Calculated properties

HSE06 predicts that Tl2Mn3Cl8 [C2/m] has a calculated energy band gap of 4.75 eV.

HSE06 predicts that tetragonal HfRa2S4 [I4/mmm] has a calculated energy band gap of 1.78 eV.